First-principles data

At the DFT (r2SCAN) level, MnLiSb in P4/nmm (absolute temperature 300 K) shows a phonon thermal conductivity along the a axis of 7.8 W/m-K, a lattice thermal conductivity along [010] of 7.8 W/m-K and a lattice thermal conductivity along the c axis of 5.1 W/m-K.
According to r²SCAN+rVV10, BaCe2Si2S8 in Cc has a Bader partial charge averaged over Ba sites of 1.53 e, a Bader partial charge averaged over Ce sites of 1.95 e, a Bader partial charge averaged over Si sites of 2.70 e and a Bader partial charge averaged over S sites of -1.35 e.
According to r²SCAN with HSE06 band edges, Mn on Ga's site in AgCd2GaS4 in Pmn21 has a (+1/+2) double donor level above the valence band of 0.02 eV, a (+1/+2) double donor level below the conduction band of 2.20 eV, a (0/+1) donor level above the valence band of 0.49 eV, a (0/+1) donor level below the conduction band of 1.73 eV, a (-1/0) acceptor level above the valence band of 1.07 eV and a (-1/0) acceptor level below the conduction band of 1.15 eV.
At the hybrid DFT (HSE06) level, P on C's site next to interstitial C in 4H-SiC in P63mc shows an association energy for (P_C–C_i)•• from P_C• + C_i• (positive if bound) of -0.30 eV, an association energy for (P_C–C_i)• from P_C• + C_i× (positive if bound) of 0.10 eV and an association energy for (P_C–C_i)′ from P_C• + C_i′′ (positive if bound) of 1.01 eV.